Zr2Ta4C3As3 (space group C2/c) by r2SCAN → hull distance 38 meV per atom, cohesive energy of the solid 7.08 eV/atom, total DOS at the Fermi energy 0.22 per eV per atom, Sommerfeld constant without mass enhancement 6.4 mJ/(mol K²), density ρ 10.89 g/cm^3, formation energy per atom including spin-orbit coupling -0.857 eV/atom
La3Au2Zn4 (space group C2/m) by r2SCAN → hull distance 13 meV per atom, cohesive energy of the solid 3.33 eV/atom, total DOS at the Fermi energy 0.71 per eV per atom, Sommerfeld constant without mass enhancement 15.12 mJ/(mol K²), density ρ 8.57 g/cm^3, formation energy per atom including spin-orbit coupling -0.621 eV/atom
Ca2Ni3Sn5 (space group Ibam) by r2SCAN → hull distance 31 meV per atom, cohesive energy of the solid 3.84 eV/atom, total DOS at the Fermi energy 0.38 per eV per atom, Sommerfeld constant without mass enhancement 9.0 mJ/(mol K²), density ρ 6.72 g/cm^3, formation energy per atom including spin-orbit coupling -0.400 eV/atom
Hf4CoP (space group P4/mcc) by r2SCAN → hull distance 101 meV per atom, cohesive energy of the solid 6.20 eV/atom, total DOS at the Fermi energy 0.86 per eV per atom, Sommerfeld constant without mass enhancement 12.24 mJ/(mol K²), density ρ 12.49 g/cm^3, formation energy per atom including spin-orbit coupling -0.615 eV/atom
W2MoB (space group Cmcm) by r2SCAN → hull distance 112 meV per atom, cohesive energy of the solid 7.09 eV/atom, total DOS at the Fermi energy 0.51 per eV per atom, Sommerfeld constant without mass enhancement 4.80 mJ/(mol K²), density ρ 14.86 g/cm^3, formation energy per atom including spin-orbit coupling -0.143 eV/atom
ThPaO4 (space group R-3m) by r2SCAN → hull distance 17 meV per atom, cohesive energy of the solid 7.94 eV/atom, total DOS at the Fermi energy 0.30 per eV per atom, Sommerfeld constant without mass enhancement 4.20 mJ/(mol K²), density ρ 10.3 g/cm^3, formation energy per atom including spin-orbit coupling -4.000 eV/atom
Lu3Ru2Cu (space group P4/mmm) by r2SCAN → hull distance 8 meV per atom, cohesive energy of the solid 5.36 eV/atom, total DOS at the Fermi energy 0.53 per eV per atom, Sommerfeld constant without mass enhancement 7.44 mJ/(mol K²), density ρ 11.81 g/cm^3
La2PdAuGe2 (space group P-6m2) by r2SCAN → hull distance 7 meV per atom, cohesive energy of the solid 4.85 eV/atom, total DOS at the Fermi energy 0.34 per eV per atom, Sommerfeld constant without mass enhancement 4.80 mJ/(mol K²), density ρ 8.49 g/cm^3, formation energy per atom including spin-orbit coupling -1.002 eV/atom
Ta2BSb (space group P63/mmc) by r2SCAN → hull distance 93 meV per atom, cohesive energy of the solid 6.61 eV/atom, total DOS at the Fermi energy 0.27 per eV per atom, Sommerfeld constant without mass enhancement 2.56 mJ/(mol K²), density ρ 12.56 g/cm^3, formation energy per atom including spin-orbit coupling -0.454 eV/atom
Mg2Al (space group P-62m) by r2SCAN → hull distance 27 meV per atom, cohesive energy of the solid 2.33 eV/atom, total DOS at the Fermi energy 0.37 per eV per atom, Sommerfeld constant without mass enhancement 2.61 mJ/(mol K²), density ρ 2.06 g/cm^3
YSc3Zr2 (space group Cmcm) by r2SCAN → hull distance 76 meV per atom, cohesive energy of the solid 4.53 eV/atom, total DOS at the Fermi energy 1.34 per eV per atom, Sommerfeld constant without mass enhancement 19.02 mJ/(mol K²), density ρ 4.39 g/cm^3
Sr2Mn12As7 (space group P-6) by r2SCAN → hull distance 96 meV per atom, cohesive energy of the solid 3.48 eV/atom, total DOS at the Fermi energy 0.49 per eV per atom, Sommerfeld constant without mass enhancement 24.4 mJ/(mol K²), density ρ 6.15 g/cm^3
LaPtH5 (space group C2/c) by r2SCAN → hull distance 0.0 meV per atom, cohesive energy of the solid 3.60 eV/atom, total DOS at the Fermi energy 0.08 per eV per atom, Sommerfeld constant without mass enhancement 1.40 mJ/(mol K²), density ρ 7.60 g/cm^3, formation energy per atom including spin-orbit coupling -0.555 eV/atom
La4Ni2Hg3 (space group P2/m) by r2SCAN → hull distance 0.0 meV per atom, cohesive energy of the solid 3.43 eV/atom, total DOS at the Fermi energy 0.68 per eV per atom, Sommerfeld constant without mass enhancement 14.49 mJ/(mol K²), density ρ 9.25 g/cm^3, formation energy per atom including spin-orbit coupling -0.539 eV/atom
La4Bi2SbAs (space group P2/m) by r²SCAN+rVV10 → hull distance 23 meV per atom, cohesive energy of the solid 4.95 eV/atom, total DOS at the Fermi energy 0.07 per eV per atom, Sommerfeld constant without mass enhancement 1.36 mJ/(mol K²), density ρ 7.11 g/cm^3, formation energy per atom including spin-orbit coupling -1.469 eV/atom
YZr4Ru5 (space group P4/mmm) by r2SCAN → hull distance 0.0 meV per atom, cohesive energy of the solid 6.50 eV/atom, total DOS at the Fermi energy 0.26 per eV per atom, Sommerfeld constant without mass enhancement 6.0 mJ/(mol K²), density ρ 8.95 g/cm^3